Computed values

- hexagonal BN(0001) on top of hexagonal InN(10-10): r²SCAN+rVV10 with HSE06 band edges valence band offset of BN with respect to InN -0.588 eV, conduction band offset of BN with respect to InN 4.24 eV
- tetragonal Cu2CdGeTe4(001) on top of cubic CsPbCl3(100): r²SCAN+rVV10 with HSE06 band edges valence band offset of Cu2CdGeTe4 with respect to CsPbCl3 0.70 eV